First-principles data

Crystal  Symmetry  Case  Method  Remark  Result
TlHgCl3  Pnma  electrons  r²SCAN + spin-orbit coupling  -  peak thermoelectric power factor per relaxation time at 300 K 8.7 ×10¹⁰ W/(m K² s); peak thermoelectric power factor per relaxation time at 600 K 16 ×10¹⁰ W/(m K² s); peak thermoelectric power factor per relaxation time at 900 K 19 ×10¹⁰ W/(m K² s)
Cmcm VB(010) on Fd-3m Ti2C(100)  -  -  r²SCAN+rVV10  -  ideal work of separation 6.23 J m⁻²; shortest distance across the interface 1.99 angstrom; Φ(film) − Φ(substrate) -0.10 eV
ZnAuY2  #123  -  DFT-r2SCAN  -  Y 4d electron count per atom (filled states) 2.3; EF-referenced center of mass of the occupied Y 4d partial DOS -2.19 eV; Au 5d electron count per atom (filled states) 9.6; EF-referenced center of mass of the occupied Au 5d partial DOS -5.07 eV; Zn 3d electron count per atom (filled states) 9.9; EF-referenced center of mass of the occupied Zn 3d partial DOS -7.33 eV
AlGa3N4  #8  H_i center, growth conditions most conducive to defect formation  r²SCAN with HSE06 band edges  -  defect formation energy of the +1 charge state for EF at the valence band edge 0.17 eV; defect formation energy of the 0 charge state for EF at the valence band edge 3.61 eV; defect formation energy of the -1 charge state for EF at the valence band edge 5.72 eV
PtHf6Sb2  #189  -  DFT-r2SCAN  -  shear modulus G 72.3 GPa; E 184 GPa; transverse contraction ratio 0.28; crystallographic density Dx 13.2 g/cm3; bulk modulus of elasticity 137 GPa; universal anisotropy factor AU 0.15
LaBiOSe2  P4/nmm  -  r²SCAN + spin-orbit coupling  The undoped crystal's own electrons and holes change the coefficient by 10 μV/K or more up to 10¹⁹ per cm³ at 600 K and up to 10²⁰ at 900 K, and the second set's often at heavier doping and lower temperature too. Those values, of which some even have their sign reversed, hang on the gap, and on giving electrons and holes the same relaxation time. r2SCAN usually makes a gap too narrow. HSE06 gives these bands a gap of 0.44 eV  intrinsic σ/τ at 300 K 0.012 ×10¹⁸ per Ω m s; intrinsic σ/τ at 600 K 0.66 ×10¹⁸ per Ω m s; intrinsic σ/τ at 900 K 3.0 ×10¹⁸ per Ω m s
Cs3Na2I5  Immm  -  r²SCAN + spin-orbit coupling  -  spin splitting ΔEVB 0.00 meV; spin-splitting coefficient αVB 0.00 eV Å; SOC-induced conduction-band spin splitting 0.00 meV; conduction-band spin-splitting coefficient α 0.00 eV Å
AgAu2Y3  #123  -  PET-MAD-S 1.6 (machine-learned potential)  -  ΔEf -0.7 eV/atom
AlLu  #221  uniaxial [001] strain of +1.6%, laterally clamped  DFT-r2SCAN  doubtful: the differences between the cells may be largely numerical noise or rounding  frequency of the lowest Γ-point optical mode (negative values denote imaginary frequencies) 224.3 1/cm
GaInZn2La2  #156  -  DFT-r2SCAN  -  real part of the dielectric constant at a wavelength of 633 nm 0.52; dielectric loss factor ε″ at 633 nm wavelength 21
Pt4ZrHf2Sb4  #121  -  r²SCAN + spin-orbit coupling  The undoped crystal's own electrons and holes change the coefficient by 10 μV/K or more up to 10¹⁸ per cm³ at 900 K, and the second set's often at heavier doping and lower temperature too. Those values hang on the gap, and on giving electrons and holes the same relaxation time. HSE06 gives these bands a gap of 1.33 eV  intrinsic σ/τ along the a axis at 600 K 0.00011 ×10¹⁸ per Ω m s; intrinsic σ/τ along the a axis at 900 K 0.0093 ×10¹⁸ per Ω m s; σc/τ (undoped, 600 K) 0.00010 ×10¹⁸ per Ω m s; σc/τ (undoped, 900 K) 0.0086 ×10¹⁸ per Ω m s
a-Si29.2Ta4.3Y2.1O48.3N16.1  -  -  a learned potential  -  dens. 3.329 g/cm3; atomic density 72.023 atoms/nm³; mean cation coordination number 4.228
trirutile-type magnesium ditantalate  -  W_Ta center  DD-RSH-CAM  -  ε(+/0) − Ev 3.50 eV; Ec − ε(+/0) 2.06 eV; ε(2−/3−) − Ev 5.51 eV
Ir2BaO6  #162  -  DFT-r2SCAN  -  largest atomic magnetic moment 0.40 μB; μ0M 0.00 T; magnitude of the spin polarization at the Fermi level 0.00 %; E(lowest non-FM order) − E(FM) -13 meV per magnetic atom
Ga9Mg3O16  #115  -  r²SCAN, from the optical spectrum  -  Drude plasma frequency 2.02 eV
gamma-Ni31Si12  -  -  B3LYP  -  single-crystal elastic constant C33 233 GPa; single-crystal elastic constant C44 48.3 GPa; single-crystal elastic constant C66 46.4 GPa
Pd3Y2Ca  #123  -  DFT-r2SCAN  -  electronic DOS at the Fermi energy 0.53 per eV per atom
Sr3S2Te  #164  -  PET-OMAD-S (machine-learned potential)  -  frequency of the lowest Γ-point optical mode (negative values denote imaginary frequencies) 76.71 1/cm; lattice thermal conductivity at 300 K, averaged over x, y and z 3.758 W/(m·K); κ_lat ⊥ c at 300 K 3.815 W/(m·K); κL,c(300 K) 3.644 W/(m·K); orientation-averaged phonon thermal conductivity at 300 K for isotopically pure material 3.796 W/(m·K)
Ta2O5  C2  holes  HSE06 + spin-orbit coupling  -  maximum PF/τ at 300 K with a Seebeck coefficient of at least 100 μV/K in magnitude 14 ×10¹⁰ W/(m K² s)
PbGe9  #8  -  DFT-r2SCAN  -  density of states within about 0.2 eV of the Fermi energy 0.031 states/eV per atom
lanthanum zirconium oxide pyrochlore  -  -  BLYP  -  single-crystal elastic constant C33 254 GPa; single-crystal elastic constant C44 81.5 GPa; single-crystal elastic constant C66 81.5 GPa
Ga2Mn3Li4Te9  #5  -  DFT-r2SCAN  -  bulk elastic modulus 29 GPa
SnZn4Ag  #216  -  DFT-r2SCAN  metallic, and in good metals electrons carry most of the heat  B/G ratio 10.5; longitudinal speed of sound 3.30 km s⁻¹; transverse sound velocity 0.96 km s⁻¹; Debye sound velocity vD 1.09 km s⁻¹; Debye characteristic temperature 127 K; κL,min 0.44 W/(m·K)
TaCu2Se4  #111  -  r²SCAN+rVV10  -  resistivity–mean free path product along the worst axis 42.5 ×10⁻¹⁶ Ω m²; transport spin polarization -38 %